Computed values

When Ti₃Rh₅ (space group Pbam, orthorhombic) is calculated with r2SCAN, the E_hull is 0.0 meV/atom, the energy of cohesion is 5.99 eV/atom, the D(E_F) is 0.49 per eV per atom, the γ_bare is 9.28 mJ/(mol K²) and the density is 9.52 g/cm³.

We ran r2SCAN on IrCu₇ (space group Fm-3m, cubic) and found that its E_hull is 26 meV/atom, its energy of cohesion is 4.27 eV/atom, its D(E_F) is 0.43 per eV per atom, its γ_bare is 8.16 mJ/(mol K²), its density is 11.11 g/cm³ and its ΔH_f (incl. SOC) is 0.025 eV/atom.

We ran r2SCAN on Cu₆AuZn (space group P-6m2, hexagonal) and found that its E_hull is 21 meV/atom, its energy of cohesion is 3.57 eV/atom, its D(E_F) is 0.29 per eV per atom, its γ_bare is 5.52 mJ/(mol K²), its density is 10.66 g/cm³ and its ΔH_f (incl. SOC) is -0.048 eV/atom.

When GdAg₂Si₂ (space group I4/mmm, tetragonal) is calculated with r2SCAN, the E_hull is 0.0 meV/atom, the energy of cohesion is 4.23 eV/atom, the D(E_F) is 0.20 per eV per atom, the γ_bare is 2.35 mJ/(mol K²) and the density is 7.68 g/cm³.